Computed values

intermetallic Ti3Rh6Fe2Ni (C2/m) by PET-OMat-S (machine-learned potential) => volume of the unit cell 328.4 Å³, number of atoms in the cell 24, volume per atom 13.68 Å³
GeSn3Te4 (R3m) by r²SCANh => volume of the unit cell (hexagonal axes) 769.9 Å³, number of formula units Z 3
intermetallic Cs4PtSn9 (P2/c) by r²SCAN+rVV10 => volume of the unit cell (Z = 2) 1241 Å³
hafnium zirconium sulfide (HfZr2S6) (R-3) by r²SCAN+D3(BJ) => volume of the unit cell (hexagonal axes, Z = 3) 610.3 Å³